Simulation summary

When dolomite-type C2CdMgO6 is calculated with PBE+D3(BJ) (remark: doubtful: it includes the strain energy of another functional's geometry), the energy of mixing from CdCO3 and MgCO3 in the R-3c structure is -2.083 meV/atom.